[MEAM (force field)] Si3C5 (P-43m, #215): conventional cell volume (Z = 1) = 68.04 Å³, volume per atom = 8.505 Å³
[optB88-vdW] BaTiH4 (R-3m, #166): conventional cell volume (hexagonal axes) = 212.6 Å³, number of formula units Z = 3
[DFT (PBE)] LaYRu4Sb4 (C2/m, #12): conventional cell volume (20 atoms) = 435.6 Å³
[DFT (r2SCAN)] PdTe2 (Pnnm, #58): conventional cell volume = 155.5 Å³, number of formula units Z = 2, volume per atom = 25.92 Å³
[DFT (r2SCAN)] CaAu4Cd2 (I4/mmm, #139): conventional cell volume (14 atoms) = 284.8 Å³
[r2SCAN+rVV10] FrZnCmSe3 (Cmcm, #63): conventional cell volume (24 atoms) = 750.5 Å³
[hybrid DFT (HSE06)] ZnAs2 (Pna21, #33): conventional cell volume (12 atoms) = 282.8 Å³
[r2SCAN+D4] ZnI2 (P63mc): conventional cell volume (6 atoms) = 217.3 Å³, volume per atom = 36.22 Å³